## AgNiFeF6 (space group P-31c)
r2SCAN+U results
fluorine 2p occupation number per atom: 5.7
occupied F 2p band center relative to the valence band maximum: -4.44 eV